According to HSE06+D3, Ga7AlAs8 (space group F-43m) has a volume of the conventional unit cell of 1412 Å³ and a number of formula units Z of 4.
According to PBEsol, alpha-titanium has a unit cell volume of 33.44 Å³ and a number of atoms in the cell of 2.
According to PBEsol, Mg3CdSSeTe2 (space group Pmm2) (remark: doubtful) has a unit-cell volume of 231.5 Å³, a number of formula units Z of 1 and a volume per atom of 28.93 Å³.
At the PBE+D3(BJ) level, VAsO5 (space group Pmn21) shows a unit cell volume of 184.0 Å³, a number of atoms in the cell of 14 and a volume per atom of 13.14 Å³.
According to BLYP, Mg4SSe2Te (space group Cm) has a cell volume V of 455.0 Å³ and a number of formula units Z of 2.
At the PET-OMat-S (machine-learned potential) level, SnPb2Mg3Se6 (space group C2/m) shows a cell volume V (Z = 2) of 602.4 Å³ and a volume per atom of 25.10 Å³.
According to r2SCAN+rVV10, Si2Te (space group Cmcm) has a cell volume V (12 atoms) of 310.4 Å³.
At the PBEsol level, CsTlLi2Br4 (space group I-42m) shows a cell volume (Z = 2) of 519.5 Å³ and a volume per atom of 32.47 Å³.
At the PET-OMat-S (machine-learned potential) level, YCu2Ag2Zn2 (space group Imm2) shows a volume of the unit cell (Z = 2) of 234.5 Å³.
According to r2SCAN, silicon monosulfide (SiS) (space group Pnma) has a conventional cell volume of 159.8 Å³ and a number of formula units Z of 4.
At the GFN1-xTB (tight binding) level, Ga4AsP2Bi (space group P-42m) shows a volume of the conventional unit cell of 210.1 Å³ and a number of formula units Z of 1.
According to r2SCAN+D3(BJ), GaBrI2 (space group P-1) has a volume of the unit cell (Z = 2) of 313.4 Å³.
According to PBEsol, sodium peroxide (NaO) (space group Immm) has a unit cell volume (8 atoms) of 104.6 Å³ and a volume per atom of 13.08 Å³.
According to LDA, MgCuAg (space group Imma) has a cell volume (Z = 4) of 188.3 Å³.
According to r2SCAN, Ba2SeCl3 (space group I4/mmm) has a unit cell volume of 792.0 Å³ and a number of atoms in the cell of 24.
According to r2SCAN, BaLaCuO4 (space group P4/nmm) has a conventional cell volume (14 atoms) of 207.8 Å³ and a volume per atom of 14.84 Å³.